Simulation summary

| crystal | symmetry | functional | result |
|---|---|---|---|
| La8P3OSe4 | R-3m | r²SCAN+rVV10 | unscreened Drude plasma energy 3.05 eV; smallest eigenvalue of the unscreened plasma frequency tensor 2.69 eV; lowest plasmon energy 1.73 eV; transparency bandwidth above the plasmon resonance 0.00 eV; solar absorptivity of the opaque material 57 %; light transmittance τv of a 10 nm layer 78 % |
| LuNi2SiH | Cmcm | DFT (r2SCAN) | unscreened Drude plasma energy 4.00 eV; smallest eigenvalue of the unscreened plasma frequency tensor 3.00 eV; lowest plasmon energy 17.64 eV; solar absorptivity of the opaque material 52 %; light transmittance τv of a 10 nm layer 31 %; spectral extent of optical hyperbolicity 0.00 eV |